Calculated properties

r²SCAN+rVV10, harmonic run on PdPtHfS₆ (space group P3m1) finished: upper-to-lower edge frequency ratio of the lowest phonon band gap (r2SCAN, 1 if no gap) = 1, ZPVE (r²SCAN) = 44.3 meV per atom, vibrational contribution to the entropy at 298 K using the r²SCAN functional = 234.0 J/(mol K)
PET-OMAD-S (machine-learned potential) run on Pb (space group Fm3̄m) finished: direction-averaged CLTE at 300 K = 31.65 ppm/K, average Grüneisen parameter at 300 K = 2.692, heat capacity C_p at 300 K = 26.75 J/(mol K), S_298.15 = 65.15 J/(mol K); vs expt.: linear thermal expansion coefficient 29.3 10⁻⁶/K (sheet and pipe), Grüneisen parameter 2.78 (at normal volume (V/V0 = 1)), heat capacity 26.7 J/(mol K), standard entropy 15.51 cal/(mol K) (fcc, 298 K)